First-principles data

Task: estimate the DFT (r2SCAN) result for Ni2Pt (C2/m).
Answer: energy above the convex hull 19 meV atom⁻¹, cohesive energy 5.08 eV per atom, N(E_F) 1.01 per eV per atom, bare electronic specific heat coefficient γ 7.14 mJ/(mol K²), ρ 13.99 g/cc and heat of formation with spin-orbit effects included -0.082 eV per atom

Task: estimate the DFT (r2SCAN) result for Al5CaPdPt (No. 44).
Answer: energy above the convex hull 60 meV atom⁻¹, cohesive energy 4.48 eV per atom, N(E_F) 0.28 per eV per atom, bare electronic specific heat coefficient γ 5.36 mJ/(mol K²), ρ 5.43 g/cc and heat of formation with spin-orbit effects included -0.752 eV per atom

Task: estimate the DFT (r2SCAN) result for HfNb2Re3 (No. 123).
Answer: energy above the convex hull 0.0 meV atom⁻¹, cohesive energy 7.36 eV per atom, N(E_F) 0.62 per eV per atom, bare electronic specific heat coefficient γ 8.70 mJ/(mol K²), ρ 15.38 g/cc and heat of formation with spin-orbit effects included -0.362 eV per atom

Q: What does PBEsol+DMFT give for Cr8Pt (No. 139)?
A: The Sommerfeld coefficient is 35.649 mJ/(mol K²).